SmOF (space group R$\bar{3}$m), electron trapped by its own lattice distortion | r2SCAN (remark: the carrier may be free) | self-trapping energy E$_{ST}$ 0.60 eV | level position below the CBM 1.70 eV | lattice deformation energy 1.10 eV
Ba$_3$SnTeS$_4$ (space group Cmcm), electron trapped by its own lattice distortion | r2SCAN+rVV10 | self-trapping energy E$_{ST}$ 0.37 eV | level position below the CBM 1.60 eV | lattice deformation energy 1.23 eV
kyanite-type Al$_2$GeO$_5$ (space group P$\bar{1}$), hole self-trapping | r2SCAN | self-trapping energy E$_{ST}$ 0.68 eV | trap level above the valence band edge 1.89 eV | lattice deformation energy 1.21 eV | hopping energy barrier E$_{hop}$ 0.42 eV
AgCuCdSiTe$_4$ (space group I$\bar{4}$), hole self-trapping | r2SCAN+rVV10 (remark: no self-trapped carrier was found) | self-trapping energy E$_{ST}$ 0.00 eV
AgIn$_2$PSe$_2$ (space group I$\bar{4}$m2), hole self-trapping | r2SCAN+rVV10 (remark: no self-trapped carrier was found) | self-trapping energy E$_{ST}$ 0.00 eV
stannite-type Cu$_2$CdSiTe$_4$, electron trapped by its own lattice distortion | r2SCAN+rVV10 (remark: no self-trapped carrier was found) | self-trapping energy E$_{ST}$ 0.00 eV
AgZnInSe$_3$ (space group Cm), electron trapped by its own lattice distortion | r2SCAN+rVV10 (remark: no self-trapped carrier was found) | self-trapping energy E$_{ST}$ 0.00 eV
La3CuSiSe7 (space group P63), self-trapped electron | r2SCAN+rVV10 (remark: no self-trapped carrier was found) | self-trapping energy E$_{ST}$ 0.00 eV
ordered Sr$_{0.25}$Ca$_{0.75}$Te (space group Cmmm), electron trapped by its own lattice distortion | r2SCAN+rVV10 (remark: no self-trapped carrier was found) | self-trapping energy E$_{ST}$ 0.00 eV
CdBeSe$_2$ (space group Pna2$_1$), hole self-trapping | r2SCAN (remark: no self-trapped carrier was found) | self-trapping energy E$_{ST}$ 0.00 eV
normal spinel MgAl$_2$O$_4$, electron trapped by its own lattice distortion | r2SCAN (remark: no self-trapped carrier was found) | self-trapping energy E$_{ST}$ 0.00 eV
KAsF6 (space group R-3m), self-trapped hole | r2SCAN | self-trapping energy E$_{ST}$ 1.40 eV | trap level above the valence band edge 3.85 eV | lattice deformation energy 2.45 eV | hopping energy barrier E$_{hop}$ 0.08 eV
AuPS$_4$ (space group P$\bar{1}$), electron trapped by its own lattice distortion | r2SCAN+rVV10 | self-trapping energy E$_{ST}$ 0.03 eV | level position below the CBM 0.37 eV | lattice deformation energy 0.34 eV
IrP$_3$O$_9$ (space group P$\bar{1}$), electron trapped by its own lattice distortion | r2SCAN | self-trapping energy E$_{ST}$ 1.13 eV | level position below the CBM 2.56 eV | lattice deformation energy 1.43 eV | hopping energy barrier E$_{hop}$ 0.61 eV
BaSnSi3O9 (space group P-6c2), self-trapped hole (STH) | r2SCAN | self-trapping energy E$_{ST}$ 0.74 eV | trap level above the valence band edge 2.05 eV | lattice deformation energy 1.31 eV | hopping energy barrier E$_{hop}$ 0.17 eV
delta-BiB$_3$O$_6$, hole self-trapping | r2SCAN | self-trapping energy E$_{ST}$ 0.62 eV | trap level above the valence band edge 2.18 eV | lattice deformation energy 1.56 eV | hopping energy barrier E$_{hop}$ 0.16 eV